Simulation summary

| Compound | Symmetry | Case | Theory | Result |
|---|---|---|---|---|
| Ti4Ta2C3P3 | C2/c | - | r2SCAN meta-GGA | E_above_hull 0.0 meV/atom; cohesive energy per atom 6.73 eV/atom; density of states at the Fermi level 0.29 per eV per atom; unrenormalized Sommerfeld coefficient γ0 8.3 mJ/(mol K²); mass per unit volume 7.34 g/cm3; E_form (SOC) -1.092 eV/atom |
| cubic Ir3Ge7 | Im-3m, cubic | element: Ge | PBEsol, harmonic, at constant volume | PBEsol harmonic phonon heat capacity CV at 298 K 235 J/(mol K) |